Calculated properties

* ZnRb2Br4 (I4/mmm, tetragonal): PET-MAD-S 1.6 (machine-learned potential) cell volume V 468.4 Å³, number of formula units Z 2